Computed values

| Formula | Symmetry | System | Theory | Remark | Net magnetic moment [μB per atom] |
|---|---|---|---|---|---|
| KSrZn2F8 | I-4, tetragonal | - | r²SCAN | - | 0.1 |
| TaNb6V | Cmmm, orthorhombic | - | r²SCAN | - | 0.0 |
| CrTi4N5 | I4/mmm, tetragonal | - | r²SCAN | - | 0.2 |
| ErH2(BH4) | P-1, triclinic | - | HSE06+D3 | 4f moments left out | 0.0 |
| PtV2Te3 | P21/m, monoclinic | - | r²SCAN+rVV10 | - | 0.0 |
| BaSrCrSnO6 | F-43m, cubic | -3% biaxial strain in the (001) plane | HSE06 | - | 0.2 |
| Mg2ZnAs2 | P21/m, monoclinic | - | r²SCAN | - | 0.0 |
| V3Sb(PO4)6 | P1, triclinic | - | r²SCAN | - | 0.1 |